Simulation summary

trigonal Mg$_{2}$Na$_{14}$Te$_{9}$ (P$\bar{3}$), antisite magnesium on the sodium sublattice (MgNa), 2c lattice site at (0, 0, 0.25) in reduced coordinates by HSE06 (remark: further charges may be stable) → (+1/0) charge transition level above the VBM 2.95 eV, (+1/0) charge transition level below the CBM 0.08 eV